| formula | symmetry | method | entropy at 298.15 K [J/(mol K)] |
|---|---|---|---|
| CdGaSbSe | R3m | PET-OMAD-S (machine-learned potential) | 163.40 |